[the study of doping limits (r²SCAN, against HSE06's band edges)] CaMg2Be2Mo2N6 (space group P-3m1): p-type doping limit above the valence-band top = -1.60 eV, n-type doping limit below the conduction-band bottom = 0.46 eV
[the study of doping limits (r²SCAN, against HSE06's band edges)] Ga2ZrSn4O13 (space group P2/m): p-type doping limit above the valence-band top = 2.51 eV